Simulation summary

rock-salt ScN (space group Fm-3m) by the RPA on formation and cohesion (on PBEsol's orbitals) → RPA energy of formation ΔEf -2.06 eV/atom, RPA cohesive energy 6.28 eV/atom [experiment: formation enthalpy = -75 kcal/mol (298 K), cohesive energy = 6.7 eV per atom (rock-salt)]
zinc-blende BP (space group F-43m) by the RPA on formation and cohesion (on PBE's orbitals) → RPA energy of formation ΔEf -0.51 eV/atom, RPA cohesive energy 4.96 eV/atom [experiment: formation enthalpy = -27.6 kcal/mol (cubic, 298 K), cohesive energy = 5.2 eV per atom (zincblende)]